{"compound": "Ag₂SnSe₂S", "space_group": "Cmc2₁", "system": "vacant sulfur site (Va(S))", "method": "HSE06", "(-/0) thermodynamic transition level above the valence band edge [eV]": 0.54, "(-/0) thermodynamic transition level below the conduction band edge [eV]": 0.27}
{"compound": "4H-Ge", "space_group": "P63/mmc", "system": "In on Ge's site, site 4f at 1/3 2/3 0.16", "method": "r²SCAN with HSE06 band edges", "(-/0) thermodynamic transition level above the valence band edge [eV]": 0.02, "(-/0) thermodynamic transition level below the conduction band edge [eV]": 0.55, "measured": "Ge (Fd-3m): defect level above the valence band 0.0112 eV (for In, acceptor, ionization energy)"}
{"compound": "a-ZnSnO₃", "system": "oxygen self-interstitial (Oᵢ), site-averaged", "method": "r²SCAN", "remark": "the same calculation in HSE06 failed its lab check; a learned potential made the glass", "(0/+) thermodynamic transition level above the valence band edge [eV]": 0.20, "(-/0) thermodynamic transition level above the valence band edge [eV]": 1.13, "(2-/-) thermodynamic transition level above the valence band edge [eV]": 0.70, "(2-/0) thermodynamic transition level above the valence band edge [eV]": 0.91}
{"compound": "cubic ScN", "system": "hafnium incorporated on the scandium sublattice (Hf(Sc))", "method": "HSE06", "remark": "further charges may be stable", "(0/+) thermodynamic transition level above the valence band edge [eV]": 0.92, "(0/+) thermodynamic transition level below the conduction band edge [eV]": 0.00}
{"compound": "4H-SiC", "system": "silicon–magnesium complex (Si(C)–Mg(Si))", "method": "r²SCAN", "(0/3+) thermodynamic transition level above the valence band edge [eV]": 0.62, "(-/0) thermodynamic transition level above the valence band edge [eV]": 1.13, "(2-/-) thermodynamic transition level above the valence band edge [eV]": 2.02}
{"compound": "high-temperature clinoenstatite (MgSiO3)", "space_group": "C2/c", "system": "interstitial H", "method": "r²SCAN with HSE06 band edges", "(-/+) thermodynamic transition level above the valence band edge [eV]": 4.54, "(-/+) thermodynamic transition level below the conduction band edge [eV]": 2.05}
{"compound": "SrGa₂O₄", "space_group": "P2₁", "system": "gallium self-interstitial (Gaᵢ)", "method": "r²SCAN with HSE06 band edges", "remark": "further charges may be stable", "(+/3+) thermodynamic transition level above the valence band edge [eV]": 2.76, "(+/3+) thermodynamic transition level below the conduction band edge [eV]": 2.04}
{"compound": "topaz-type Al₂GeO₄F₂", "system": "antisite fluorine on the oxygen sublattice (F(O)), on the 4c site with fractional coordinates (0.03, 0.25, 0.28)", "method": "DD-RSH-CAM", "(0/+) thermodynamic transition level above the valence band edge [eV]": 6.81, "(0/+) thermodynamic transition level below the conduction band edge [eV]": 2.31, "(-/0) thermodynamic transition level above the valence band edge [eV]": 7.22, "(-/0) thermodynamic transition level below the conduction band edge [eV]": 1.91}
{"compound": "theta-Al₂O₃", "system": "vacant aluminum site (Va(Al))", "method": "PBE0", "remark": "the host may rearrange around v_Al(+1)", "(0/+) thermodynamic transition level above the valence band edge [eV]": 1.25}
{"compound": "amorphous Si3N4", "system": "Sr on Si's site, mean over sites", "method": "r²SCAN", "remark": "the same calculation in HSE06 failed its lab check in oxides; a learned potential made the glass", "(-/0) thermodynamic transition level above the valence band edge [eV]": 0.80, "(2-/-) thermodynamic transition level above the valence band edge [eV]": 1.05, "(2-/0) thermodynamic transition level above the valence band edge [eV]": 0.93}
{"compound": "Sr₆Y₂Al₄O₁₅", "space_group": "C2", "system": "vacant oxygen site (Va(O)), on the 4c site with fractional coordinates (0.07, 0.61, 0.69)", "method": "HSE06", "remark": "further charges may be stable; From another starting structure this defect rearranged the whole cell, so a lower form exists, its energies are upper limits, and its levels may be wrong", "(+/2+) thermodynamic transition level above the valence band edge [eV]": 2.94, "(+/2+) thermodynamic transition level below the conduction band edge [eV]": 2.79, "(0/+) thermodynamic transition level above the valence band edge [eV]": 3.65, "(0/+) thermodynamic transition level below the conduction band edge [eV]": 2.07}
{"compound": "Na₅Hf₂F₁₃", "space_group": "C2/m", "system": "tantalum incorporated on the hafnium sublattice (Ta(Hf))", "method": "r²SCAN with HSE06 band edges", "(0/+) thermodynamic transition level above the valence band edge [eV]": 6.31, "(0/+) thermodynamic transition level below the conduction band edge [eV]": 2.71, "(-/0) thermodynamic transition level above the valence band edge [eV]": 7.90}